{"compound": "orthorhombic Mn₂Sr₂P₂NH", "space_group": "Cmcm, #63", "method": "r2SCAN", "gain of a spin spiral over the lowest collinear order [meV per magnetic atom]": 15.2, "twist of the spin spiral [° per nm]": 340, "period of the spin spiral [Å]": 11, "angle from collinear of the spiral's nearest spins that turn [°]": 32}